Calculations on Hg$_{2}$Zn$_{5}$S$_{6}$Se [Imm2] with GW (G₀W₀@r²SCAN) yield a calculated smallest direct gap of 1.309 eV.